compound	symmetry	theory	heat capacity at 50 K and constant volume [J/(mol K)]	heat capacity at 100 K and constant volume [J/(mol K)]	heat capacity at 200 K and constant volume [J/(mol K)]	heat capacity at 298 K and constant volume [J/(mol K)]	heat capacity at 600 K and constant volume [J/(mol K)]	heat capacity at 1000 K and constant volume [J/(mol K)]	lab value
CaF8LiU	I-4	r2SCAN+U	45	111	198	233	263	271	-
Ca2CrN3	P-1	r²SCAN	13.2	46.8	90.6	112.8	137.4	144.6	-
AuO6Y3	P-1	r²SCAN	31	84	160	198	234	244	-
AgLa2S4	P21/c	r²SCAN	58.8	110.6	151.2	163.1	171.5	173.6	-
Ba4Cu2O7	P21/c	r²SCAN	68	150	239	277	311	320	-
BiTiNbO6	P1	r²SCAN	30.6	76.5	140.4	173.7	207.9	218.7	-
Cu3SeTe3V	R3m	r²SCAN	70.4	134.4	177.6	188.8	196.8	198.4	-
MoO2V	Pc	r2SCAN+U	11.6	32.4	62.8	78.8	93.6	97.6	-
Fe6Ge5	C2/m	r²SCAN	63	162	235	255	270	273	-
Mg(H2PO4)2·2H2O	P21/c	r2SCAN+rVV10	38	97	189	256	370	433	-
In3MgSr	I-4m2	r²SCAN	62.0	98.5	117.0	121.0	124.0	124.5	-
LaPS	Pnma	r²SCAN	16.8	41.1	61.8	68.4	73.2	74.1	-
F6Ga3O6RbSe2	P63mc	r²SCAN	77	167	292	355	418	437	-
MgS4Sc2 thiospinel	-	r²SCAN	25.2	79.1	137.2	155.4	169.4	172.9	-
Bi2Li8O10Pd	C2/m	r²SCAN	48	151	326	412	491	512	-
CdSe	R3m	r2SCAN+rVV10	22.2	37.4	46.0	48.0	49.4	49.8	CdSe (P63mc): heat capacity 49.58 J/(mol K) (single crystal, 300 K)
Ba3Se4I2	C2/c	r2SCAN+rVV10	129.6	187.2	213.3	218.7	223.2	224.1	-
Ni2P4Zr9	P4/mbm	r²SCAN	74	207	314	344	366	372	-
In2GeSe	I-42d	r2SCAN+rVV10	42.0	72.0	90.8	95.6	98.8	99.2	-
KAuF4	I4/mcm	r²SCAN	43.2	79.2	112.8	128.4	143.4	147.0	-
Ba3(AsO4)2	R-3m	r²SCAN	74	146	216	254	300	315	heat capacity 257.21 J/(mol K) (298.15 K)
Cu2O5Tm2	Pna21	r²SCAN	35.1	81.9	148.5	180.9	211.5	219.6	-
La2O6Te	P212121	r²SCAN	34.2	80.1	142.2	175.5	209.7	218.7	-
B2Eu3O6	C2/c	r²SCAN	48	106	163	194	241	261	-